{"compound": "BiZr8Te15", "space_group": "C2/m", "method": "r2SCAN meta-GGA", "unit cell volume (Z = 4) [Å³]": 3060, "volume per atom [Å³]": 31.87}
{"compound": "Ga7P5As2", "space_group": "I-4m2", "method": "r2SCAN meta-GGA", "unit cell volume (Z = 2) [Å³]": 585.6}
{"compound": "ThNi2", "space_group": "P6/mmm", "method": "r2SCAN meta-GGA", "unit cell volume (3 atoms) [Å³]": 54.33}
{"compound": "WReB", "space_group": "Fmmm", "method": "r2SCAN meta-GGA", "volume of the unit cell (Z = 8) [Å³]": 284.6}